DFT results

Compound, Symmetry, System, Functional, Remark, Result
sulvanite-type Cu3VSe4(100)/PbFCl-type LaSF(001) heterojunction, -, -, r2SCAN+rVV10 with HSE06 band edges, -, valence band lineup (film measured from the substrate) 1.36 eV; conduction band lineup (film measured from the substrate) 0.699 eV
Zr3In on GaAs(110), -, -, r2SCAN with HSE06 band edges, this method failed its lab check, n-SBH 0.56 eV; p-SBH 0.66 eV
CdCN3H6I3, #9, -, r2SCAN+rVV10, -, effective mass of electrons along the crystallographic b axis 0.32 m_0; electron effective mass at 4° from the normal to the bc plane 0.36 m_0; electron effective mass along a direction 4° from [001] 0.76 m_0
Ga1 O4 Ta1, #65, -, MS2, -, average volume per atom 11 Å³ per atom
Ni2 O6 Sb1 Tl1, #146, -, HSE06 hybrid DFT, -, highest Ni on-site moment magnitude within atom-centered spheres 1.71 μ_B
As6 Ca3 W2, #139, -, DFT (PBEsol), -, lowest Γ-point phonon frequency excluding acoustic modes (imaginary reported as negative) -123.9 cm^-1
Ba2ZnO3, C2/c, -, HSE06 hybrid DFT, -, calculated smallest direct gap 4.53 eV; calculated E_g^SOC 4.49 eV
Heusler ScCo2Sn, -, at 10 GPa, PET-OMat-S (machine-learned potential), -, lowest Γ-point phonon frequency excluding acoustic modes (imaginary reported as negative) 204.7 cm^-1